{"formula": "BaAs2O6", "sg": "C2/c, no. 15", "case": "oxygen-site nitrogen, site 8f at 0.18 0.38 0.04", "xc": "HSE06 hybrid DFT", "(3+/2+) level relative to the valence band maximum [eV]": 0.34, "(3+/2+) level's depth below the conduction band minimum [eV]": 4.66, "acceptor ionization energy (0/-) [eV]": 2.23, "(0/-) level's depth below the conduction band minimum [eV]": 2.77}
{"formula": "Cu6AuSn", "sg": "P-6m2", "xc": "SevenNet-l3i5 (machine-learned potential)", "arithmetic mean of the Voigt and Reuss shear moduli [GPa]": 24.37, "polycrystalline Young's modulus (Hill) [GPa]": 68.83, "single-crystal elastic constant C11 [GPa]": 154.5, "single-crystal elastic constant C12 [GPa]": 120.8, "single-crystal elastic constant C13 [GPa]": 109.7, "single-crystal elastic constant C33 [GPa]": 186.1}
{"formula": "Hf2ZrPb3", "sg": "Cmmm", "xc": "DFT (PBEsol)", "remark": "without LO-TO splitting", "highest optical phonon frequency at Γ [1/cm]": 197}
{"formula": "SrAgO2", "sg": "P4/mmm", "xc": "DFT (PBEsol)", "remark": "without LO-TO splitting", "highest optical phonon frequency at Γ [1/cm]": 565}
{"formula": "SnSO4", "sg": "P-1", "xc": "r²SCAN+rVV10", "mean on-site interatomic force constant (IFC) for Sn [N/m]": 118, "mean on-site interatomic force constant (IFC) for S [N/m]": 1181, "mean on-site interatomic force constant (IFC) for O [N/m]": 341}
{"formula": "Rb2KNi2F7", "sg": "I4/mmm, no. 139", "xc": "r²SCAN+U", "√⟨u²⟩ per Cartesian component for Rb at 298 K [Å]": 0.109, "√⟨u²⟩ per Cartesian component for K at 298 K [Å]": 0.116, "√⟨u²⟩ per Cartesian component for Ni at 298 K [Å]": 0.076, "√⟨u²⟩ per Cartesian component for F at 298 K [Å]": 0.110}
{"formula": "barium disilicide(010) surface", "sg": "C2/m, no. 12", "case": "8.3 Å film", "xc": "DFT (PBEsol)", "surface energy per unit area [J/m^2]": 0.72}
{"formula": "Mo2NiPt8", "sg": "C2/m, no. 12", "xc": "r2SCAN meta-GGA", "electric field gradient V_zz at Ni [×10²¹ V/m²]": 5.29, "η_Q(Ni)": 0.71}
{"formula": "RbVI3", "sg": "P63cm, no. 185", "xc": "r²SCAN with spin–orbit coupling", "magnetic anisotropy constant K [MJ/m³]": -0.21, "E_MCA [meV per magnetic atom]": -0.24}
{"formula": "Ce2HfGeN5", "sg": "Cmc21", "xc": "r2SCAN meta-GGA", "E above hull [meV per atom]": 12, "cohesive energy E_c [eV/atom]": 6.03, "density [g/cm^3]": 8.50}
{"formula": "stannite Cu2ZnSiTe4", "sg": "I-42m", "xc": "derived from AMSET without the carriers' screening of phonons (r²SCAN's bands fitted to HSE06's, with spin-orbit coupling), and from the phonons' Boltzmann equation (r²SCAN)", "figure of merit zT at 600 K and optimal hole doping, with κ_l scaled from its 300 K value": 0.371}
{"formula": "C10H24CdCl2N4S2", "sg": "P-1, no. 2", "xc": "HSE06 hybrid DFT", "computed band gap E_g [eV]": 5.01}
{"formula": "brucite (magnesium hydroxide)", "xc": "r²SCAN+rVV10", "compression modulus [GPa]": 61, "lab value": "bulk modulus = 39.6 GPa (brucite)"}
{"formula": "Y5Zr3N8", "sg": "R-3m, no. 166", "xc": "r2SCAN meta-GGA", "rigidity modulus [GPa]": 150, "E [GPa]": 361}
{"formula": "Na3SbSe3", "sg": "P213", "case": "at 300 K", "xc": "r²SCAN+rVV10", "median MFP of heat-carrying phonons [nm]": 11, "κ-weighted median phonon speed [km/s]": 1.7, "τ_median of heat-conducting phonons [ps]": 5.6}
{"formula": "Mo8O15N", "sg": "P-1, no. 2", "xc": "r2SCAN meta-GGA", "total magnetic moment per atom [Bohr magnetons per atom]": 0.00}
{"formula": "V3Cr4", "sg": "R-3, no. 148", "xc": "r2SCAN meta-GGA", "cell length a [Å]": 10.79, "lattice parameter c [Å]": 4.995, "density [g/cm^3]": 7.144, "average nearest-neighbour interatomic distance [Å]": 2.480, "shortest Cr nearest-neighbour distance [Å]": 2.474, "longest Cr–X distance (X = first-shell neighbor) [Å]": 2.522}
{"formula": "PbPd2Pa2S6", "sg": "P-1", "xc": "r2SCAN meta-GGA", "E above hull [meV per atom]": 33, "cohesive energy E_c [eV/atom]": 5.03, "density [g/cm^3]": 6.72, "ΔH_f (incl. SOC) [eV/atom]": -1.239}
{"formula": "NiTi2O5(001) surface", "sg": "Cmcm, no. 63", "case": "9.8 Å film", "xc": "EV93", "surface ionization potential (IP) [eV]": 4.25}
{"formula": "AlRuAs", "sg": "P4/nmm", "xc": "HSE06 hybrid DFT", "minimum optical phonon frequency ω_min at the Γ point (imaginary modes negative) [1/cm]": 96.76}
{"formula": "FeCo5", "sg": "P4/mmm, no. 123", "xc": "r²SCAN with spin–orbit coupling", "spin magnetization μ₀M [T]": 2.10}
{"formula": "PtAu2Zn8", "sg": "C2/m, no. 12", "xc": "r2SCAN meta-GGA", "hyperbolic spectral bandwidth Δ(ħω) [eV]": 0.00, "average interband ε₂ between 800 and 2500 nm": 46}
{"formula": "BiAlBr6", "sg": "P-1, no. 2", "xc": "r²SCAN+rVV10", "formation energy per atom [eV/atom]": -1.03}
{"formula": "K8SrTe6", "sg": "I-42m, no. 121", "xc": "r²SCAN+rVV10", "density of states at the Fermi energy [per eV per atom]": 0.26}
{"formula": "SrCeN2", "sg": "R-3m, no. 166", "xc": "r2SCAN meta-GGA", "ab-plane hole mass [m₀]": 1.0, "m_h* (∥ c) [m₀]": 1.4}
{"formula": "CoPd5", "sg": "P-62m", "case": "+1.5% biaxial strain in the (10-10) plane", "xc": "MEAM (force field)", "E(ε) − E(0) [meV per atom]": 6.661, "average in-plane normal stress (+ tensile, − compressive) [GPa]": 5.060}
{"formula": "ZrTi2Ga4", "sg": "I4/mmm, no. 139", "xc": "r2SCAN meta-GGA", "wavelength of the dip in reflectivity [nm]": 560, "reflectance at the local minimum of the reflection spectrum [%]": 44}
{"formula": "CsSr2BiO5", "sg": "Immm, no. 71", "xc": "r2SCAN meta-GGA", "per-atom electron population of the occupied O(2p) states": 5.2, "mean energy of the filled oxygen 2p states measured from the valence band edge [eV]": -1.33}
{"formula": "HfZrCu2Ga2", "sg": "P-3m1, no. 164", "case": "1 + 1 superlattice", "xc": "MACE-MPA-0 (machine-learned potential)", "elastic-constant Debye temperature T_D [K]": 363.6}
{"formula": "Hf3ZrO8", "sg": "P-1, no. 2", "case": "oxygen-site fluorine, site 2i at 0.43 0.35 0.83, in the growth that favours it most", "xc": "r²SCAN with HSE06 band edges", "remark": "further charges may be stable", "charge-state +1 formation energy (E_F at the VB maximum) [eV]": -4.21}
{"formula": "MnV2Te4", "sg": "Cm, no. 8", "xc": "PET-OMat-S (machine-learned potential)", "remark": "doubtful: it relaxed to a cell whose proportions differ from the given one's by over 8%; without LO-TO splitting", "highest optical phonon frequency at Γ [1/cm]": 225}
{"formula": "KAsP2O8", "sg": "P-3, no. 147", "xc": "r²SCAN with spin–orbit coupling", "SOC-induced valence-band spin splitting [meV]": 0.00, "VB spin-splitting coefficient α [eV Å]": 0.00, "conduction-band spin splitting Δ_c [meV]": 0.00, "k-linear conduction-band spin-splitting coefficient [eV Å]": 0.00}